When YSc2Au4Zn (space group R-3m) is calculated with r2SCAN meta-GGA, the Poisson ratio is 0.40, the density is 10.9 g/cm³ and the hydrostatic bulk modulus is 92.0 GPa.